According to r²SCAN+rVV10 with HSE06 band edges, a cubic KBr(100)/tetragonal BaO₂(110) heterostructure, lattice match 2 has a band offset VBM(KBr) − VBM(BaO₂) of -1.46 eV and a band offset CBM(KBr) − CBM(BaO₂) of 0.201 eV.

According to Slack's formula on r²SCAN's elastic constants, PbMg₂₆Se₂₇ (Fm3̄m) has a lattice thermal conductivity at 300 K from the Slack model of 3.4 W m⁻¹ K⁻¹.

According to r²SCAN+rVV10, Cr₂Se₂S (Pna2₁) has a volume of 18 Å³/atom.

According to DFT (r2SCAN), V₃Ru (Fm3̄m) has a mean Bader effective charge QB of V of 0.62 e and a mean Bader effective charge QB of Ru of -1.85 e.

According to hybrid DFT (HSE06), CsIrO₄ (C2/c) has a theoretical min. direct gap of 1.91 eV, a theoretical band gap with SOC of 1.93 eV and a theoretical smallest same-k valence-to-conduction gap with SOC of 1.94 eV.

At the DFT (r2SCAN) level, Ca₅MgZn (P4/mmm) shows a magnesium electric field gradient (EFG) asymmetry parameter of 0.00.

At the DFT (r2SCAN) level, Ti2GaGe (P21/m) shows a n(Ti 3d) per atom summed over filled states of 3.0, a DOS-weighted average of E − EF over occupied Ti 3d states of -1.59 eV, a n(Ga 4s) per atom summed over filled states of 1.2, a DOS-weighted average of E − EF over occupied Ga 4s states of -6.80 eV, a n(Ga 4p) per atom summed over filled states of 2.5 and a DOS-weighted average of E − EF over occupied Ga 4p states of -3.06 eV.

At the r²SCAN with HSE06 band edges level, crystalline NbTiC₂ in contact with a-Al₂O₃, interfacial oxygen 7 nm⁻² (remark: a learned potential made the glass; doubtful) shows a p-type Schottky barrier height of 4.125 eV.